{"formula": "AgTaNbMo3", "sg": "Cmm2", "xc": "HSE06", "volume of the unit cell (Z = 2) [Å³]": 197.5}